YIrBi (F-43m, cubic); r2SCAN+rVV10; Re(ε) at 633 nm: 11; imaginary dielectric function ε<sub>2</sub>(633 nm): 10
Ag<sub>2</sub>Zn<sub>5</sub>Ga<sub>4</sub> (C2/m, monoclinic); DFT-r2SCAN; Re(ε) at 633 nm: -30; imaginary dielectric function ε<sub>2</sub>(633 nm): 27
Pd<sub>8</sub>Sb<sub>2</sub>S (C2/m, monoclinic); DFT-r2SCAN; Re(ε) at 633 nm: -1.8; imaginary dielectric function ε<sub>2</sub>(633 nm): 15
Nb<sub>5</sub>Al<sub>2</sub>Sb (I4/mcm, tetragonal); DFT-r2SCAN; Re(ε) at 633 nm: 4.2; imaginary dielectric function ε<sub>2</sub>(633 nm): 21
La<sub>2</sub>Rh<sub>4</sub>Ge<sub>3</sub>Sb (P-4m2, tetragonal); DFT-r2SCAN; Re(ε) at 633 nm: -1.8; imaginary dielectric function ε<sub>2</sub>(633 nm): 13
TiNbMoZn (P4mm, tetragonal); DFT-r2SCAN; Re(ε) at 633 nm: 1.7; imaginary dielectric function ε<sub>2</sub>(633 nm): 25
Ru<sub>2</sub>ZrIn (P4/mmm, tetragonal); DFT-r2SCAN; Re(ε) at 633 nm: 13; imaginary dielectric function ε<sub>2</sub>(633 nm): 18
Ba3Pd4Zn2 (C2/m); DFT-r2SCAN; Re(ε) at 633 nm: -1.5; imaginary dielectric function ε<sub>2</sub>(633 nm): 9.9